Calculated properties

formula	symmetry	method	result
Y2Co3RuGe4	P-4m2, #115	DFT-PBEsol	unit cell volume 158.5 Å³; number of atoms in the cell 10
NaPd2In	I4/mmm, #139	DFT (LDA)	unit cell volume 128.6 Å³; number of formula units Z 2
Ga8Te12Se3	C2/c, #15	r2SCAN+rVV10	unit cell volume (Z = 4) 2701 Å³; volume per atom 29.36 Å³
ordered MgTe0.25Se0.75	R3m, #160	SevenNet-0 (machine-learned potential)	unit cell volume (hexagonal axes, 24 atoms) 687.0 Å³
Ag7Cr8Hf8SnS32	Fmm2	DFT-r2SCAN	unit cell volume 4630 Å³; number of atoms in the cell 224
SrB2O3F2	P31m	DFT-PBEsol	unit cell volume 78.63 Å³; number of atoms in the cell 8
Ba2Ag3Ga5	Ibam	DFT-r2SCAN	unit cell volume 925.6 Å³; number of formula units Z 4
Sn2SeS3	P-3m1, #164	PBE+D3(BJ)	unit cell volume 280.1 Å³; number of formula units Z 2; volume per atom 23.34 Å³